Simulation summary

Cs₂NpCl₄F₂ [I4/mmm] by r2SCAN+U => E_form -2.7 eV per atom
K₅HF₄ [R3̄m] by r²SCAN => E_form -2.4 eV per atom
ScTiNO2 [Imma] by MACE-MPA-0 (machine-learned potential) => E_form -2.6 eV per atom
Ti₀.₇₅V₀.₂₅O₂ [Pbca], disordered solid solution by r²SCAN => E_form -3.1 eV per atom